DFT results

Crystal; Symmetry; System; Theory; Remark; Result
SrSn2Se4; Fdd2; -; RPBE; it relaxed far from the starting structure; E_form -0.80 eV per atom
Ru2TbB2; #139; -1.5% uniaxial strain along [110]; PET-OMat-S (machine-learned potential); -; lowest optical phonon frequency at Γ (imaginary shown as negative) 95.34 cm^-1
OsSr2H6; #225; -; DFT (r2SCAN); -; "energy above hull (E_hull) 0.0 meV/atom; atomization energy per atom 3.55 eV per atom; ρ 5.58 g/cm^3; formation energy E_f calculated with spin–orbit coupling (SOC) -0.684 eV per atom"
InAgTeS4; #74; -; r2SCAN + SOC; -; "valence-band spin splitting 0.00 meV; linear-in-k valence-band spin-splitting parameter 0.00 eV Å; spin-orbit-induced spin splitting in the conduction band 0.00 meV; k-linear conduction-band spin-splitting coefficient 0.00 eV Å"
Ag2Se; Pnma; Ag 3d core level, reference: silver, in space group 225; DFT (r2SCAN); -; "binding energy below the valence band edge 367.98 eV; core-level shift -0.32 eV; initial-state CLS -0.83 eV; final-state contribution to the core-level shift 0.52 eV"
tetragonal CuGaS2(101) with a trigonal PtSe2(0001) overlayer; -; -; r2SCAN+rVV10; -; "shortest nearest-neighbour distance across the interface 2.39 Å; interfacial dipole shift -0.175 eV"
AuAgTeSe3; #11; Sb_{Se} defect, site 4f at 0.06 0.01 0.29, in the growth that favours it most; r2SCAN+rVV10 with HSE06 band edges; -; "formation energy (charge 0, Fermi level at VBM) 1.05 eV; formation energy (charge -1, Fermi level at VBM) 1.06 eV; formation energy (charge -2, Fermi level at VBM) 1.95 eV"
La2BaO4; #62; Ba_{La} defect, site 4c at 0.08 0.25 0.39; r2SCAN with HSE06 band edges; -; spectral width of the emission at T = 300 K (e⁻ capture, initial q = 0) 0.54 eV